tetragonal Zr$_{2}$Si (I4/mcm)
functional: DFT (LDA)
volume of the unit cell (Z = 4): 220.9 Å³

In2Ga5Sb7 (R3m)
functional: HSEsol
volume of the unit cell (hexagonal axes): 1247 Å³
number of formula units Z: 3

CaCd2P2 (P-3m1)
functional: PET-MAD-S 1.6 (machine-learned potential)
volume of the unit cell: 112.2 Å³
number of atoms in the cell: 5

cubic NiRuHfSc (F-43m)
functional: DFT (r2SCAN)
volume of the unit cell: 259.0 Å³
number of atoms in the cell: 16
volume per atom: 16.19 Å³

tetragonal CuDyOTe (P4/nmm)
functional: DFT (PBEsol)
volume of the unit cell (8 atoms): 146.5 Å³
volume per atom: 18.31 Å³

rhombohedral SiP (R3m)
functional: r²SCAN+rVV10
volume of the unit cell (hexagonal axes): 246.8 Å³
number of atoms in the cell: 12

rock salt SrO (Fm-3m)
functional: PBE+D3(BJ)
volume of the unit cell (8 atoms): 137.3 Å³

orthorhombic LaSe$_{2}$ (Pma2)
functional: DFT (r2SCAN)
volume of the unit cell (Z = 4): 314.9 Å³